| formula | symmetry | theory | result |
|---|---|---|---|
| Ag3La2CsTe5 | Cmcm | r2SCAN+rVV10 | cell volume V 1442 Å³; number of formula units Z 4 |
| Cd2AgPt3 | P4/mmm | GAM | volume of the unit cell 107.1 Å³; number of atoms in the cell 6 |
| MgBa2F6 | P-3m1 | HSE | volume of the unit cell 130.0 Å³; number of formula units Z 1; volume per atom 14.45 Å³ |
| InLiBr2I2 | P2/m | MACE-MPA-0+D3(BJ) (machine-learned potential) | volume of the unit cell (6 atoms) 181.9 Å³ |
| Zr2Zn2Al | Cmmm | r²SCAN | unit cell volume 178.2 Å³; number of atoms in the cell 10; volume per atom 17.82 Å³ |
| Co2NbB4 | Immm | HSE | volume of the unit cell (Z = 2) 115.4 Å³; volume per atom 8.245 Å³ |
| WV4Zr | F-43m | MACE-MPA-0 (machine-learned potential) | unit cell volume (Z = 4) 367.3 Å³ |
| Sn2Pb3S2Se3 | R3m | r²SCAN | unit cell volume (hexagonal axes) 823.7 Å³; number of atoms in the cell 30 |